Simulation summary

| Formula | Symmetry | Method | Result |
|---|---|---|---|
| Rb2ThI5Cl | I4mm | r2SCAN+rVV10 | electric field gradient V$_{zz}$ at Rb 0.62 ×10²¹ V/m²; η$_Q$(Rb) 0.28; Rb quadrupolar coupling magnitude 2.00 MHz; Rb NQR frequency ν$_{NQR}$ (highest line) 1.01 MHz; electric field gradient V$_{zz}$ at Th -17.3 ×10²¹ V/m²; η$_Q$(Th) 0.00 |
| monoclinic GaFr$_3$O$_3$ | C2/m | r2SCAN+rVV10 | electric field gradient V$_{zz}$ at Ga 8.34 ×10²¹ V/m²; η$_Q$(Ga) 0.17; Ga quadrupolar coupling magnitude 34.5 MHz; Ga NQR frequency ν$_{NQR}$ (highest line) 17.3 MHz |